DFT results

We ran vdW-DF on Al$_{3}$GaO$_{4}$ [C2] (+2% isotropic strain within the (001) plane) and found that its calculated bandgap is 2.7 eV.